Computed values

| formula | symmetry | case | theory | remark | result | experimental value |
|---|---|---|---|---|---|---|
| B4 MgO | - | - | r²SCAN | - | max. phonon frequency 732 cm-1; maximum ωLO(Γ) 732 cm-1; mean phonon frequency 407 cm-1; Debye temperature from the mean phonon frequency 781 K; largest gap in the phonon spectrum 0 cm-1; ZPVE 75.7 meV atom⁻¹ | MgO (NaCl type, Fm-3m): zone-centre LO phonon = 717 cm⁻¹ (infrared reflection analysis); MgO (cubic, Fm-3m): Debye temperature = 950 K (single crystal) |
| Ce2 O1 P2 Pt1 | C2/m, no. 12 | - | r²SCAN | - | distance between nearest phosphorus atoms 2.18 Å; nearest-neighbour bond length d(Pt–P) 2.33 Å; nearest-neighbour bond length d(Ce–O) 2.36 Å | - |
| cubic BaZrO3 | Pm-3m | - | r²SCAN | - | net magnetic moment μ 0.00 μB/atom | - |
| Ba4 O5 Sr1 | I4/m, no. 87 | - | r²SCAN+rVV10 | - | net magnetic moment μ 0.00 μB/atom | - |
| BaNi2P4 | Immm | - | r²SCAN+SOC | The undoped crystal's own electrons and holes change the coefficient by 10 μV/K or more up to 10²¹ per cm³ at 300 K, up to 10²¹ at 600 K and up to 10²¹ at 900 K, and the second set's often at heavier doping and lower temperature too. Those values hang on the overlap, and on giving electrons and holes the same relaxation time. r2SCAN can close a real gap. HSE06 gives these bands no gap | intrinsic carrier concentration at 300 K 2.3e+21 cm^-3; intrinsic carrier concentration at 600 K 2.4e+21 cm^-3; intrinsic carrier concentration at 900 K 2.5e+21 cm^-3 | - |
| B1 C4 Cu1 N4 | P-43m, no. 215 | aluminum atom occupying a copper lattice site (Al_{Cu}), 1 in 4 | r²SCAN+D4 | - | net spin magnetic moment per cell 2 μB; maximum atom-resolved spin moment 0.094 μB | - |
| Y3CuAl4 | Pmmn | - | r²SCAN | - | Im ε_inter at ħω = 0.5 eV 52; Im ε_inter at ħω = 0.75 eV 52; Im ε_inter at ħω = 1 eV 40; Im ε_inter at ħω = 1.25 eV 27; Im ε_inter at ħω = 1.5 eV 24; Im ε_inter at ħω = 2 eV 18 | - |
| F6 K1 P1 | Fm-3m, no. 225 | - | r²SCAN | - | CBM effective mass 0.68 m0 | - |
| B3 Ir1 Mo3 Pt1 | R3m, no. 160 | - | r²SCAN | - | ρ 11.71 g cm⁻³; ΔE vs. competing phases 303 meV atom⁻¹; cohesive energy 6.19 eV per atom; electronic density of states at the Fermi level N(EF) 0.65 per eV per atom | - |
| Al3 Ru4 Si1 | R-3m, no. 166 | - | r²SCAN | - | wavelength of the reflectance dip 590 nm; reflectance at the dip 20 % | - |
| Sm2SiO4Te | P21/c | - | r²SCAN | - | electric field gradient (EFG) Vzz at silicon nuclei -1.59 ×10²¹ V/m²; ηQ(Si) 0.61; electric field gradient (EFG) Vzz at tellurium nuclei 6.38 ×10²¹ V/m²; ηQ(Te) 0.71 | - |
| Pd3GeBi2 | Cmc21 | - | r²SCAN | - | nearest-neighbour bond length d(Pd–Ge) 2.51 Å; nearest-neighbour bond length d(Pd–Bi) 2.78 Å | - |
| Ag2 Al2 Sr1 | I4/mmm, no. 139 | - | r²SCAN | - | perceptual lightness L* 88; CIELAB a* -3; b* 10; CIELAB chroma C* 10 | - |
| Fe2 Hf3 | P4/mmm, no. 123 | - | r²SCAN | - | stiffness matrix element C11 253 GPa; stiffness matrix element C12 71.2 GPa; stiffness matrix element C13 82.4 GPa; stiffness matrix element C33 234 GPa; stiffness matrix element C44 60.0 GPa; stiffness matrix element C66 57.3 GPa | - |
| Lu1 Mg2 | P4/nmm, no. 129 | - | r²SCAN | the magnetic order is undecided | largest local moment 0.17 μB; μ_0M_s 0.05 T; abs((N_↑ − N_↓)/(N_↑ + N_↓)) at EF 26 %; energy by which FM order is favored over the best competing order 2 meV per magnetic atom | - |
| Ba2FeV2O9 | P21/m | - | r²SCAN+U | - | O 2p orbital occupancy per atom 4.9; normalized first moment of the occupied O 2p projected density of states about the VBM -2.09 eV | - |
| calcite-type FeBO3 | R-3c | j: 0.5, double counting: following, bands: pbesol, kelvin: 600, wavelength: 633 | PBEsol+DMFT at 600 K with J = 0.5 eV and no U on the anions, paramagnetic, at long wavelengths | - | static electronic refractive index (DFT+DMFT) 3.13 | FeBO3 (calcite type, R-3c): refractive index = 2.1 (single crystal, at 525 nm) |
| Cr1 O8 P2 | C2/c, no. 15 | - | r²SCAN | - | average QTAIM atomic volume of Cr 6.7 Å³; average QTAIM atomic volume of P 2.8 Å³; average QTAIM atomic volume of O 15.0 Å³ | - |
| Bi3 Se1 Te2 | P-3m1, no. 164 | neutral tellurium vacancy (V_{Te}) (site 2 of 2), 36-atom cell | r²SCAN+rVV10 | - | calculated electronic gap between occupied and empty levels 0.074 eV | - |
| Al2 Ba1 Mg1 Zn2 | P-3m1, no. 164 | - | r²SCAN | - | Ba 5p orbital occupancy per atom 6.0; normalized first moment of the occupied Ba 5p projected density of states about EF -13.65 eV; Zn 3d orbital occupancy per atom 10; normalized first moment of the occupied Zn 3d projected density of states about EF -7.59 eV; Al 3p orbital occupancy per atom 3.3; normalized first moment of the occupied Al 3p projected density of states about EF -2.39 eV | - |
| Cr1 O6 Ti1 W1 | P4₂nm, no. 102 | - | r²SCAN+U | - | average Cr vibrational frequency ωav 317 cm-1; average Ti vibrational frequency ωav 284 cm-1; average W vibrational frequency ωav 175 cm-1; average O vibrational frequency ωav 466 cm-1 | - |
| AgRhSnS4 | Imma | - | r²SCAN | - | mh* along a 0.39 m0; c-axis hole effective mass 2.9 m0; effective hole mass parallel to b 4.3 m0 | - |
| Cr2 Ge1 Pt9 | P4/mmm, no. 123 | - | r²SCAN | - | formation energy from the elements -0.29 eV per atom | - |
| N4 Sr1 W1 Zn2 | I-42m, no. 121 | at 600 K | r²SCAN | - | median mean free path of heat-carrying phonons 17 nm; median vg (heat carriers) 2.7 km s⁻¹; median lifetime of the phonons responsible for heat conduction 5.7 ps | - |
| Cu1 Mg1 Pd1 Pt1 | Pmmm, no. 47 | - | r²SCAN | - | wavelength of the reflectance dip 740 nm; reflectance at the dip 55 % | - |
| Cr5 In1 Se8 | C2/m, no. 12 | - | r²SCAN | - | μ_0M_s 0.58 T | - |
| Cu1 F6 Zr1 | I4/mmm, no. 139 | - | r²SCAN | - | magnetic moment at the Cu site 0.82 μB | - |
| Hg4 Mg1 Se4 Te2 Zn1 | Cm, no. 8 | at 8 GPa | HISS | - | calculated bandgap 1.47 eV | - |
| Hf2 Mo1 Si2 | C2/m, no. 12 | - | PET-OMat-S (machine-learned potential) | - | G_VRH 79.50 GPa; Hill Young's modulus EH 204.9 GPa; Poisson's ratio νH in the Hill approximation 0.289; longitudinal sound velocity vl (polycrystalline) 5.210 km s⁻¹; aggregate shear-wave velocity VS 2.838 km s⁻¹; Debye temperature ΘD from the average sound velocity 365.6 K | - |
| Bi4 S7 Sn1 | P-3m1, no. 164 | -1.2% uniaxial strain along [11-20] | r²SCAN+rVV10 | - | unit cell dimension a 4.025 Å; cell length c 22.17 Å; ρ 6.344 g cm⁻³; average nearest-neighbor distance 2.777 Å; shortest S–neighbor distance in the first coordination shell 2.715 Å; first-shell S bond distance (max.) 2.987 Å | - |
| Cs1 F6 Pu1 Rb2 | P2₁/c, no. 14 | - | r²SCAN | - | energy separation to the next valence band of the same spin 0.00 eV | - |
| MgPd2PtO6 | Cmmm | Pd vacancy | r²SCAN with HSE06 band edges | further charges may be stable | number of unpaired spins in charge state -1 3; number of unpaired spins in charge state -2 2; number of unpaired spins in charge state -3 1; number of unpaired spins in charge state -4 0.00 | - |